Simulation summary

According to r2SCAN+rVV10, Mg₅Ta₃N₈ (R3̄m, rhombohedral) has an incompressibility of 216 GPa.

According to DFT-r2SCAN, CsRb₂CdF₅ (Immm, orthorhombic) has an incompressibility of 37 GPa.

At the SevenNet-l3i5 (machine-learned potential) level, VAu5 (P2/m) shows an incompressibility of 128 GPa.

According to r2SCAN+rVV10, Cs₂CuBr₄ (Pnma, orthorhombic) has an incompressibility of 15 GPa.

According to DFT-r2SCAN, Nd3Zn11 (Immm) has an incompressibility of 78 GPa.

At the DFT-PBEsol level, IrPd₂Zn (I4/mmm, tetragonal) shows an incompressibility of 221 GPa.

According to DFT-PBEsol, ZrRu₄Al₃ (P4/mmm, tetragonal) has an incompressibility of 212 GPa.

At the DFT-PBEsol level, Ba₂CuAsO (P2₁/m, monoclinic) shows an incompressibility of 55 GPa.